Simulation summary

arsenopyrite-type IrN₂, (100) biaxial strain, ε∥ = -2.25%, ε⊥ = 0 by HSE06 (remark: doubtful: two programs disagree under PBEsol) → energy relative to the unstrained cell 33.14 meV/atom
Sc2Ti3O9 (C2/m), gap: HSE06, wavelength: 589, thickness: 500 by r²SCAN+rVV10 with independent particles and HSE06's gap, at long wavelengths → long-wave refractive index by independent particles 2.28, long-wave birefringence by independent particles 0.114
(101)-oriented monoclinic Mg₄MnO₅ surface (C2/m), terminated by Mg₄MnO₅ over Mg₄MnO₅ by r²SCAN+U → moment within spheres of topmost atoms (Mn) 4.21 μB
(110)-oriented weberite-type Ag₂Te₂O₇ surface by r2SCAN → surface energy 0.81 J/m²
VP2O6 (C2/c) by r²SCAN+U → electrons per atom (filled shells, V 3d) 3.5, band centre from the valence band top (filled shells, V 3d) -0.78 eV, electrons per atom (filled shells, P 3p) 0.9, band centre from the valence band top (filled shells, P 3p) -8.33 eV, electrons per atom (filled shells, O 2p) 4.8, band centre from the valence band top (filled shells, O 2p) -6.10 eV
tetragonal Sc₅Pt₄Li (P4/mmm), (001) plane strained biaxially by -0.8% by vdW-DF2 → density of states within about 0.2 eV of the Fermi level 0.801 states/eV per atom
RbNa2PS4 (P-421c) by r²SCAN+rVV10 shifted to the HSE06 gap → refractive index at long wavelengths 1.98, electronic permittivity 3.92, refractive index at 589 nm 2.04, birefringence at long wavelengths 0.027, birefringence at 589 nm 0.030, Abbe number 24
monoclinic Na₂S₄O₆·2H₂O (C2) by r2SCAN → largest longitudinal e 0.28 C/m², largest longitudinal d 11.8 pC/N, size of hydrostatic d 5.4 pC/N, largest longitudinal g 240 mV m/N, largest thickness coupling k2 4.8 %, largest clamped film e31f 0.22 C/m²